First-principles data

## CaAl4Te7 in Pmn21
r²SCAN+rVV10 results
mean on site force constant (Ca): 43 N/m
mean on site force constant (Al): 138 N/m
mean on site force constant (Te): 105 N/m

## CaYb(CN2)I2 in Cm, no. 8
r²SCAN shifted to the HSE06 gap + SOC results
theoretical onset above band gap: 0.04 eV
onset of direct absorption at 10 per μm: 2.86 eV
direct absorption at 589 nm: 0.00 per μm
efficiency of an ideal solar cell 0.5 μm thick by direct absorption: 9.6 %

## MnCu7 in Fm-3m, no. 225
r²SCAN results
states at the Fermi level per eV per atom of its element (Mn 3d): 0.40
states at the Fermi level per eV per atom of its element (Cu 3d): 0.10

## CoIr2Ga4 in R-3m, no. 166
r²SCAN results
field gradient Vzz (Co): 0.26 ×10²¹ V/m²
field gradient's asymmetry (Co): 0.00
quadrupole coupling size (Co): 2.59 MHz
highest NQR line (Co): 0.555 MHz

## molybdenum dibromide dioxide (MoO2Br2) in Cc, no. 9
r²SCAN+rVV10 results
bulk over shear modulus: 1.91
longitudinal sound speed: 3.40 km/s
transverse sound speed: 1.89 km/s
mean sound speed: 2.10 km/s
Debye temperature: 222 K
minimum lattice thermal conductivity: 0.50 W/(m K)

## Ba3Zn6Si4TeO20 in C2/m, no. 12, (010) slab, Si2O4 termination above Zn2O2, from the bulk band edges
r²SCAN results
surface ionization energy: 6.86 eV

## Y7In3N2 in Cmmm
r²SCAN results
plasma frequency: 2.10 eV
rms Fermi velocity: 3.15 ×10⁵ m/s
resistivity times mean free path: 35.9 ×10⁻¹⁶ Ω m²
lowest plasma frequency: 1.90 eV
highest plasma frequency: 2.36 eV
resistivity times mean free path along best axis: 29.6 ×10⁻¹⁶ Ω m²

## LiLa5Te8 in I-4, no. 82
r²SCAN+rVV10 results
energy above hull: 8 meV/atom
cohesive energy: 4.86 eV/atom
density: 6.39 g/cm³
formation energy with spin-orbit coupling: -1.795 eV/atom

## Ba4PtO in Cmcm, no. 63
r²SCAN results
elastic constant (C11): 36.0 GPa
elastic constant (C12): 12.5 GPa
elastic constant (C13): 10.9 GPa
elastic constant (C22): 17.2 GPa
elastic constant (C23): 11.5 GPa
elastic constant (C33): 27.8 GPa

## barium cyanate (BaC2O2N2) in R-3c, no. 167
r²SCAN + SOC results
valence spin splitting: 0.00 meV
valence spin splitting coefficient α: 0.00 eV Å
conduction spin splitting: 0.00 meV
conduction spin splitting coefficient α: 0.00 eV Å

## ordered Cs0.5K0.5EuBi in P4mm, no. 99
r²SCAN+rVV10 results
field gradient Vzz (Cs): 1.57 ×10²¹ V/m²
field gradient's asymmetry (Cs): 0.00
quadrupole coupling size (Cs): 0.130 MHz
highest NQR line (Cs): 0.028 MHz
field gradient Vzz (K): -0.38 ×10²¹ V/m²
field gradient's asymmetry (K): 0.00

## Cs2Cd2F4BrCl in I4mm, no. 107
HSE06+BSE results
binding energy of the lowest direct exciton: 0.873 eV
energy of the lowest bright exciton: 3.624 eV
refractive index at 589 nm with excitons: 1.738

## a-Ti0.8La0.2O1.9 on GaN
r²SCAN with hybrid band edges results
remark: a learned potential made the glass
hole barrier: 0.721 eV

## UMo6S8 in R-3
r²SCAN results
magnetic moment: 0.15 μB per atom

## Cu2GeTe2Se in Cmc21, no. 36
r²SCAN+rVV10 results
interband ε2 (0.5 eV): 5.7
interband ε2 (0.75 eV): 12
interband ε2 (1 eV): 13
interband ε2 (1.25 eV): 7.4
interband ε2 (1.5 eV): 9.6
interband ε2 (2 eV): 9.3

## Bi2OSe2 in P4/nmm
r²SCAN+rVV10 results
nearest neighbours (Bi–O): 2.36 Å
nearest neighbours (Bi–Se): 2.64 Å